formula; space group; case; functional; remark; result
Ag1 Cu3 S3; R-3, rhombohedral; -; r2SCAN; -; "mean Bader basin volume V_Bader of Ag 17.6 Å3; mean Bader basin volume V_Bader of Cu 12.1 Å3; mean Bader basin volume V_Bader of S 21.8 Å3"
F12 Fe1 H3 K4 Na2; P2, monoclinic; -; HSE06; -; calculated Eg 5.3 eV
In6 S7; P2_1/m, monoclinic; fluorine substitutional on sulfur (F_S), atomic position 2e: 0.83, 0.25, 0.97; HSE06; -; "(0/1+) level relative to the valence band maximum 0.81 eV; (0/1+) level's depth below the conduction band minimum 0.00 eV"
Ho2S3; Pnma; at 300 K; r2SCAN; -; "cubic force at classical thermal amplitudes (% of harmonic) 15; Γ_4ph as a percentage of Γ_total for heat-carrying phonons 6; tunnelling contribution as a percentage of thermal conductivity 6"
Co1 F6 Rb1 Sb1; P3, trigonal; -; r²SCAN+U; -; "Sb 5p electron count per atom (filled states) 1.1; normalized first moment of the occupied Sb 5p projected density of states about the VBM -4.75 eV; F 2p electron count per atom (filled states) 5.7; normalized first moment of the occupied F 2p projected density of states about the VBM -3.90 eV"
Br6 Ca1 Na1 Np1; P-31c, trigonal; -; r²SCAN+U; -; "energy above the convex hull 27 meV atom⁻¹; crystallographic density Dx 4.20 g cm⁻³"
Cd1 Mg3 Te4; P-43m, cubic; -; r²SCAN+rVV10 and r²SCAN; signs depend on the cell's orientation; d14 7.2 pC/N
Cu1 Li3 O3; P4_2/mnm, tetragonal; at a temperature of 300 K; r2SCAN; -; "ω at 50% κph accumulation (100 nm grains) 82 cm-1; ω at 90% κph accumulation (100 nm grains) 345 cm-1"
columbite-type MgV2O6; Pbcn, orthorhombic; nitrogen substitutional on oxygen (N_O), 8d: 0.25, 0.36, 0.4; r²SCAN with HSE06 band edges; further charges may be stable; "(2+/3+) level relative to the valence band maximum 1.17 eV; (2+/3+) level's depth below the conduction band minimum 2.39 eV; (1+/2+) level relative to the valence band maximum 1.46 eV; (1+/2+) level's depth below the conduction band minimum 2.10 eV; (1-/1+) level relative to the valence band maximum 1.89 eV; (1-/1+) level's depth below the conduction band minimum 1.67 eV"
Ba3Te2O9; P63/mmc; -; r2SCAN; -; "Ba RMS displacement per axis at 298 K 0.095 Å; Te RMS displacement per axis at 298 K 0.070 Å; O RMS displacement per axis at 298 K 0.100 Å"
Cu1 Mg2 Mn1 Ni2; Cmcm, orthorhombic; -; r2SCAN; -; magnetization M 0.7 Bohr magnetons per atom
CaLiAs; P-6m2; -; HSE06; -; calculated Eg 0.8 eV
P1 Sb1 Sc3; Pmmn, orthorhombic; -; r2SCAN; -; "plasma frequency 2.29 eV; RMS Fermi velocity 2.83 ×10⁵ m/s; electrical resistivity times electron MFP 27.5 ×10⁻¹⁶ Ω m²; minimum plasma energy ħω_p 1.56 eV; highest plasma frequency ωp in any direction 2.95 eV; resistivity–mean free path product along the best axis 16.3 ×10⁻¹⁶ Ω m²"
In1 Pd2 Y6; Immm, orthorhombic; -; r2SCAN; -; "unscreened Drude plasma frequency ħω_p 1.58 eV; minimum unscreened plasma energy over polarizations 1.43 eV; lowest bulk plasmon energy 12.06 eV; −ε1/ε2 at 633 nm 0.22; solar absorptivity of the opaque material 43 %; visible light transmittance of a 10 nm film 30 %"
Cu1 Ru4 Zr5; P4/mmm, tetragonal; -; r2SCAN; -; density of states at the Fermi energy 0.41 per eV per atom
Ni6 Sn1 Zn5; Cmmm, orthorhombic; -; r2SCAN; -; "Vzz(Sn) -5.80 ×10²¹ V/m²; asymmetry parameter of the electric field gradient at Sn 0.05"
Bi1 Cd1 Cl1 O2; P2_1/m, monoclinic; -; r²SCAN+rVV10; -; energy separation between the two highest valence bands 0.21 eV
Mo2 V2 W3; C2/m, monoclinic; -; r2SCAN; -; "real part of the dielectric function at 633 nm -0.49; imaginary part of the dielectric function at 633 nm 26"
I6 O18 Pt1 Rb2; R-3, rhombohedral; -; r2SCAN; -; "O 2p electron count per atom (filled states) 4.9; normalized first moment of the occupied O 2p projected density of states about the VBM -2.57 eV"
Ac1 F8 Rb2 Tl1; P2/m, monoclinic; -; r2SCAN; -; "conduction-band density-of-states effective mass 1.1 m_0; 300 K effective density of conduction-band states NC 2.9e+19 cm⁻³; spacing of the two lowest CBs 3.48 eV; effective mass of holes 14 m_0; mdh* 13 m_0; valence band effective density of states Nv at 300 K 1.2e+21 cm⁻³"
Ba1 La1 O6 Ru1 Sr1; F-43m, cubic; -; HSE06; not the ground state; magnetization M 0.3 Bohr magnetons per atom
Ca2 S5 Sb2; P2_1/c, monoclinic; antimony-on-calcium antisite defect (Sb_Ca), atomic position 4e: 0.11, 0.22, 0.31; r²SCAN+rVV10 with HSE06 band edges; -; "number of unpaired electrons (q = +1) 0.00; number of unpaired electrons (q = 0) 1; number of unpaired electrons (q = -1) 0.00; number of unpaired electrons (q = -3) 0.00"
La2 O6 Pd1 Zn1; R-3, rhombohedral; -; r2SCAN; -; calculated direct band gap 1.800 eV
C2 F6 O6 S2 Zn1; R-3, rhombohedral; nanosheet, 2 monolayers; rVV10; -; energy of cleavage 0.2 J/m²
WPt6Ga; P4/mmm; -; r2SCAN; -; magnetization M 0.0 Bohr magnetons per atom
Ni3In2S2; R-3m; -; r2SCAN; -; "plasma frequency 3.13 eV; RMS Fermi velocity 3.82 ×10⁵ m/s; electrical resistivity times electron MFP 20.4 ×10⁻¹⁶ Ω m²; minimum plasma energy ħω_p 2.28 eV; highest plasma frequency ωp in any direction 3.48 eV; resistivity–mean free path product along the best axis 16.7 ×10⁻¹⁶ Ω m²"
Lu1 O1; P6_3/mmc, hexagonal; -; r2SCAN; -; volume 13 Å³ per atom
Cd1 Te1; -; phosphorus interstitial migration, q = +1; HSE06; At the highest saddle the closed shell isn't the lowest electronic state; barrier to long-range migration in three dimensions 0.74 eV
YRh3; R-3m; -; r2SCAN; -; "imaginary dielectric function ε2 (interband only) at 0.5 eV 88; imaginary dielectric function ε2 (interband only) at 0.75 eV 69; imaginary dielectric function ε2 (interband only) at 1 eV 58; imaginary dielectric function ε2 (interband only) at 1.25 eV 50; imaginary dielectric function ε2 (interband only) at 1.5 eV 41; imaginary dielectric function ε2 (interband only) at 2 eV 26"
C18H20CdN6O8; P-1, triclinic; -; r²SCAN+rVV10 shifted to the HSE06 gap; -; "refractive index at 589 nm for light polarized at 11° to b 1.54; n (λ = 589 nm, E at 25° to a) 1.91; refractive index n for 589 nm light polarised at 25° to the c axis 2.10"
Br4 Cr1 Rb2; I4/mmm, tetragonal; in the unit cell of Rb2CrCl4; HSE06; -; lowest optical phonon frequency at Γ (imaginary shown as negative) 48.13 cm-1
WRhO4; Cmmm; -; r2SCAN; -; volume 11 Å³ per atom